Calculated properties

Ba2NiTeO6 (R-3m, No. 166) | r²SCAN+U | mean Bader charge on barium atoms: 1.63 e | mean Bader charge on nickel atoms: 1.33 e | mean Bader charge on tellurium atoms: 3.39 e | mean Bader charge on oxygen atoms: -1.33 e
HfZr2Fe4As4 (Pm) | r²SCAN | mean Bader charge on hafnium atoms: 1.58 e | mean Bader charge on zirconium atoms: 1.48 e | mean Bader charge on iron atoms: 0.14 e | mean Bader charge on arsenic atoms: -1.27 e
yttrium calcium oxyborate (Cm, No. 8) | r²SCAN | mean Bader charge on calcium atoms: 1.61 e | mean Bader charge on yttrium atoms: 2.27 e | mean Bader charge on boron atoms: 2.40 e | mean Bader charge on oxygen atoms: -1.59 e
Rb2Ag2NpS4 (C2/m, No. 12) | r²SCAN+rVV10 | mean Bader charge on rubidium atoms: 0.81 e | mean Bader charge on silver atoms: 0.31 e | mean Bader charge on neptunium atoms: 2.01 e | mean Bader charge on sulfur atoms: -1.06 e
Ti3TaIr2 (P4/mmm) | r²SCAN | mean Bader charge on titanium atoms: 1.34 e | mean Bader charge on tantalum atoms: -0.69 e | mean Bader charge on iridium atoms: -1.66 e
SrPdGe2 (Cmcm) | r²SCAN | mean Bader charge on strontium atoms: 1.40 e | mean Bader charge on palladium atoms: -0.79 e | mean Bader charge on germanium atoms: -0.30 e
HgIBr3 (C2/m, No. 12) | r²SCAN+rVV10 | mean Bader charge on mercury atoms: 0.69 e | mean Bader charge on iodine atoms: 0.21 e | mean Bader charge on bromine atoms: -0.30 e
Sn2AsS (R-3m, No. 166) | r²SCAN | mean Bader charge on tin atoms: 0.92 e | mean Bader charge on arsenic atoms: -0.85 e | mean Bader charge on sulfur atoms: -0.98 e